Zr$_3$Ga in P6$_3$/mmc by PET-OMAD-S (machine-learned potential) → lowest zone-center optical phonon frequency (negative if imaginary) 81.19 1/cm
Sr$_2$AgAuO$_4$ in C2/m by DFT-r2SCAN → shear modulus μ 33.6 GPa, elastic modulus (E) 89.9 GPa, Poisson's ratio 0.34, density ρ 7.23 g/cc, bulk modulus 91.2 GPa, elastic anisotropy index Aᵁ 0.71
V2Co3Ga in Cmmm by DFT-r2SCAN → C44 147 GPa, C55 127 GPa, C66 77.5 GPa
ZrRh$_3$(111) [Pm$\bar{3}$m]/Pt(111) [Fm$\bar{3}$m] junction by r²SCAN+rVV10 → interfacial work of separation 5.06 J/m2, shortest interfacial contact distance 2.73 Å, contact potential difference Φ(ZrRh$_3$) − Φ(Pt) -1.34 eV
BaRh2(P2O7)2 in P-1 by DFT-r2SCAN → volume 13.2 Å³ per atom
LaRhAl$_{11}$ in C2/m by DFT-r2SCAN → interband part of Im ε(ω) at a photon energy of 3 eV 16, interband part of Im ε(ω) at a photon energy of 5 eV 6.0
FeZn$_2$Cu in P4/mmm by DFT (LDA) → magnetic moment 0.53 μB/atom
Cu2ErSi2 in I4/mmm by DFT-r2SCAN → lightness (L*) 75, colour parameter a* 6, CIE 1976 b* coordinate 1, CIELAB chroma C* 6
Ni$_5$Al$_6$ in P$\bar{3}$m1 by DFT-r2SCAN → formation energy -0.64 eV atom⁻¹
Fr$_2$Cu$_2$TiS$_4$ in P4$_2$/mcm by r²SCAN+rVV10 → E$_{hull}$ 0.0 meV atom⁻¹, density ρ 5.54 g/cc, heat of formation with spin-orbit effects included -1.232 eV atom⁻¹
SrPdAuAl$_2$ in P4/nmm by DFT-r2SCAN → average QTAIM charge of Sr 1.40 e, average QTAIM charge of Pd -2.49 e, average QTAIM charge of Au -1.71 e, average QTAIM charge of Al 1.40 e
MoRuCoSi3 in Pmm2 by DFT-r2SCAN → DOS within ~0.4 eV of E$_F$ 0.430 states/eV per atom